DFT results

MgTi$_2$O$_4$ (No. 1); r2SCAN+U; electron occupation of the 3d subshell per titanium atom 2.1; titanium 3d band centre (filled states only, valence band top at zero) -3.75 eV; electron occupation of the 2p subshell per oxygen atom 5.1; oxygen 2p band centre (filled states only, valence band top at zero) -5.33 eV
GdYbRh$_2$B$_2$N$_2$ (No. 99); r2SCAN; electron occupation of the 4f subshell per ytterbium atom 13.5; occupied Yb 4f band center relative to the Fermi level -0.82 eV; electron occupation of the 4d subshell per rhodium atom 8.2; occupied Rh 4d band center relative to the Fermi level -3.01 eV; electron occupation of the 2p subshell per boron atom 2.0; occupied B 2p band center relative to the Fermi level -4.82 eV
C18H16ClNO (P21); r2SCAN+rVV10; electron occupation of the 2p subshell per nitrogen atom 3.2; nitrogen 2p band centre (filled states only, valence band top at zero) -4.25 eV; electron occupation of the 3p subshell per chlorine atom 5.1; chlorine 3p band centre (filled states only, valence band top at zero) -3.24 eV
YZrPd4Al2 (P-6m2); r2SCAN; electron occupation of the 3p subshell per aluminum atom 2.2; occupied Al 3p band center relative to the Fermi level -2.98 eV
Zr$_3$Fe$_7$ZnAl (No. 160); r2SCAN; electron occupation of the 4d subshell per zirconium atom 3.3; occupied Zr 4d band center relative to the Fermi level -2.14 eV; electron occupation of the 3d subshell per iron atom 6.8; occupied Fe 3d band center relative to the Fermi level -2.35 eV; electron occupation of the 3d subshell per zinc atom 9.9; occupied Zn 3d band center relative to the Fermi level -7.38 eV
C$_{20}$H$_{20}$CoN$_6$O$_{10}$ (No. 2); r2SCAN+rVV10; electron occupation of the 3d subshell per cobalt atom 7.2; cobalt 3d band centre (filled states only, valence band top at zero) -1.81 eV; electron occupation of the 2p subshell per carbon atom 2.6; carbon 2p band centre (filled states only, valence band top at zero) -6.11 eV; electron occupation of the 2p subshell per oxygen atom 4.6; oxygen 2p band centre (filled states only, valence band top at zero) -4.91 eV
Ba$_2$Pt$_4$SnAs$_3$ (No. 115); r2SCAN; electron occupation of the 5p subshell per barium atom 6.0; occupied Ba 5p band center relative to the Fermi level -13.25 eV; electron occupation of the 5d subshell per platinum atom 9.1; occupied Pt 5d band center relative to the Fermi level -3.37 eV; electron occupation of the 5s subshell per tin atom 1.6; occupied Sn 5s band center relative to the Fermi level -7.55 eV
Hf$_4$Co$_3$Ni (No. 166); r2SCAN; electron occupation of the 5d subshell per hafnium atom 3.2; occupied Hf 5d band center relative to the Fermi level -2.55 eV; electron occupation of the 3d subshell per cobalt atom 7.8; occupied Co 3d band center relative to the Fermi level -2.44 eV; electron occupation of the 3d subshell per nickel atom 8.8; occupied Ni 3d band center relative to the Fermi level -2.39 eV
PrCuIn (No. 189); r2SCAN; electron occupation of the 5d subshell per praseodymium atom 2.3; occupied Pr 5d band center relative to the Fermi level -1.95 eV; electron occupation of the 3d subshell per copper atom 9.7; occupied Cu 3d band center relative to the Fermi level -3.14 eV; electron occupation of the 5s subshell per indium atom 1.2; occupied In 5s band center relative to the Fermi level -5.65 eV
C$_7$H$_6$AgF$_3$N$_4$O$_3$S (No. 4); r2SCAN+rVV10; electron occupation of the 2p subshell per fluorine atom 5.1; fluorine 2p band centre (filled states only, valence band top at zero) -6.97 eV
CmPdCuSi2 (I-4m2); r2SCAN; electron occupation of the 3d subshell per copper atom 9.7; occupied Cu 3d band center relative to the Fermi level -3.48 eV; electron occupation of the 3p subshell per silicon atom 3.0; occupied Si 3p band center relative to the Fermi level -3.48 eV
NaScGa2I6 (R3); r2SCAN+rVV10; electron occupation of the 3d subshell per scandium atom 1.6; electron occupation of the 4s subshell per gallium atom 1.9; gallium 4s band centre (filled states only, valence band top at zero) -3.60 eV; electron occupation of the 4p subshell per gallium atom 1.1; electron occupation of the 5p subshell per iodine atom 5.3; iodine 5p band centre (filled states only, valence band top at zero) -2.37 eV
K2PuSnBr8 (P2/m, no. 10); r2SCAN+U; electron occupation of the 3p subshell per potassium atom 6.0; potassium 3p band centre (filled states only, valence band top at zero) -13.12 eV; electron occupation of the 6d subshell per plutonium atom 1.8; electron occupation of the 5f subshell per plutonium atom 5.3; plutonium 5f band centre (filled states only, valence band top at zero) -1.14 eV; electron occupation of the 5s subshell per tin atom 1.6
Sc$_2$PdAl$_3$ (No. 166); r2SCAN; electron occupation of the 3d subshell per scandium atom 1.8; occupied Sc 3d band center relative to the Fermi level -1.59 eV; electron occupation of the 4d subshell per palladium atom 9.3; occupied Pd 4d band center relative to the Fermi level -3.94 eV; electron occupation of the 3p subshell per aluminum atom 2.5; occupied Al 3p band center relative to the Fermi level -3.20 eV
Ti3CNS (P-3m1); r2SCAN; electron occupation of the 3d subshell per titanium atom 2.7; occupied Ti 3d band center relative to the Fermi level -3.37 eV; electron occupation of the 2p subshell per carbon atom 3.4; occupied C 2p band center relative to the Fermi level -3.66 eV; electron occupation of the 2p subshell per nitrogen atom 4.2; occupied N 2p band center relative to the Fermi level -5.40 eV
Sc$_2$RuSn$_2$ (No. 12); r2SCAN; electron occupation of the 5p subshell per tin atom 3.0; occupied Sn 5p band center relative to the Fermi level -2.81 eV
Ag$_2$NiTi$_2$Se$_6$ (No. 162); r2SCAN; electron occupation of the 4p subshell per selenium atom 4.7; selenium 4p band centre (filled states only, valence band top at zero) -3.26 eV
C19H13ClF2N2O2 (P-1); r2SCAN+rVV10; electron occupation of the 2p subshell per nitrogen atom 3.6; nitrogen 2p band centre (filled states only, valence band top at zero) -5.43 eV; electron occupation of the 3p subshell per chlorine atom 5.0; chlorine 3p band centre (filled states only, valence band top at zero) -3.78 eV; electron occupation of the 2p subshell per fluorine atom 5.3; fluorine 2p band centre (filled states only, valence band top at zero) -6.46 eV
Zr$_4$Mn$_7$Ge$_6$ (No. 229); r2SCAN; electron occupation of the 4d subshell per zirconium atom 3.2; occupied Zr 4d band center relative to the Fermi level -2.32 eV; electron occupation of the 3d subshell per manganese atom 5.7; occupied Mn 3d band center relative to the Fermi level -2.54 eV; electron occupation of the 4s subshell per germanium atom 1.4; occupied Ge 4s band center relative to the Fermi level -9.25 eV
V$_4$GaPN$_2$ (No. 187); r2SCAN; electron occupation of the 3d subshell per vanadium atom 3.8; occupied V 3d band center relative to the Fermi level -2.82 eV; electron occupation of the 4s subshell per gallium atom 1.2; occupied Ga 4s band center relative to the Fermi level -6.63 eV; electron occupation of the 4p subshell per gallium atom 2.3; occupied Ga 4p band center relative to the Fermi level -3.43 eV
C$_6$H$_{13}$N$_3$O$_2$S (No. 2); r2SCAN+rVV10; electron occupation of the 2p subshell per carbon atom 2.8; carbon 2p band centre (filled states only, valence band top at zero) -5.48 eV; electron occupation of the 1s subshell per hydrogen atom 0.6; hydrogen 1s band centre (filled states only, valence band top at zero) -5.64 eV; electron occupation of the 2p subshell per oxygen atom 4.8; oxygen 2p band centre (filled states only, valence band top at zero) -2.88 eV
Sc3GaN (Pm-3m); r2SCAN; electron occupation of the 2p subshell per nitrogen atom 4.2; occupied N 2p band center relative to the Fermi level -4.65 eV
CaLaCuSi$_3$ (No. 69); r2SCAN; electron occupation of the 5d subshell per lanthanum atom 2.3; occupied La 5d band center relative to the Fermi level -2.55 eV; electron occupation of the 4f subshell per lanthanum atom 0.2; occupied La 4f band center relative to the Fermi level -2.07 eV; electron occupation of the 3d subshell per copper atom 9.7; occupied Cu 3d band center relative to the Fermi level -3.77 eV
Sc$_3$HfNi$_4$ (No. 139); r2SCAN; electron occupation of the 3d subshell per scandium atom 1.9; occupied Sc 3d band center relative to the Fermi level -2.29 eV; electron occupation of the 5d subshell per hafnium atom 3.2; occupied Hf 5d band center relative to the Fermi level -2.65 eV; electron occupation of the 3d subshell per nickel atom 8.9; occupied Ni 3d band center relative to the Fermi level -2.20 eV
KNa$_2$GaO$_3$ (No. 62); r2SCAN; electron occupation of the 3p subshell per potassium atom 5.9; potassium 3p band centre (filled states only, valence band top at zero) -12.41 eV; electron occupation of the 4s subshell per gallium atom 0.6; gallium 4s band centre (filled states only, valence band top at zero) -6.10 eV; electron occupation of the 4p subshell per gallium atom 0.9; gallium 4p band centre (filled states only, valence band top at zero) -2.43 eV
HfNbCu (P4/nmm); r2SCAN; electron occupation of the 5d subshell per hafnium atom 3.1; occupied Hf 5d band center relative to the Fermi level -2.04 eV; electron occupation of the 4d subshell per niobium atom 4.4; occupied Nb 4d band center relative to the Fermi level -1.64 eV; electron occupation of the 3d subshell per copper atom 9.7; occupied Cu 3d band center relative to the Fermi level -3.43 eV
LiNpHfS$_4$ (No. 74); r2SCAN; electron occupation of the 6d subshell per neptunium atom 1.9; electron occupation of the 5f subshell per neptunium atom 4.2; occupied Np 5f band center relative to the Fermi level -0.77 eV; electron occupation of the 5d subshell per hafnium atom 2.5; electron occupation of the 3p subshell per sulfur atom 4.7; occupied S 3p band center relative to the Fermi level -3.71 eV
YNiGaAl$_3$ (No. 63); r2SCAN; electron occupation of the 4p subshell per gallium atom 2.2; occupied Ga 4p band center relative to the Fermi level -3.02 eV; electron occupation of the 3p subshell per aluminum atom 2.2; occupied Al 3p band center relative to the Fermi level -3.77 eV
CaAu$_2$Zn$_6$ (No. 123); r2SCAN; electron occupation of the 5d subshell per gold atom 9.8; occupied Au 5d band center relative to the Fermi level -4.93 eV; electron occupation of the 3d subshell per zinc atom 10; occupied Zn 3d band center relative to the Fermi level -7.75 eV
thiospinel CuTi2S4 (Fd-3m); r2SCAN; electron occupation of the 3d subshell per copper atom 9.6; occupied Cu 3d band center relative to the Fermi level -2.71 eV; electron occupation of the 3d subshell per titanium atom 2.7; occupied Ti 3d band center relative to the Fermi level -3.37 eV; electron occupation of the 3p subshell per sulfur atom 4.7; occupied S 3p band center relative to the Fermi level -4.13 eV
Rb$_3$LaY$_2$S$_6$ (No. 12); r2SCAN+rVV10; electron occupation of the 3p subshell per sulfur atom 4.9; sulfur 3p band centre (filled states only, valence band top at zero) -1.21 eV
K2CaNiF6 (Fm-3m); r2SCAN+U; electron occupation of the 3p subshell per potassium atom 6.0; potassium 3p band centre (filled states only, valence band top at zero) -11.22 eV; electron occupation of the 3d subshell per nickel atom 8.1; nickel 3d band centre (filled states only, valence band top at zero) -1.32 eV; electron occupation of the 2p subshell per fluorine atom 5.8; fluorine 2p band centre (filled states only, valence band top at zero) -2.55 eV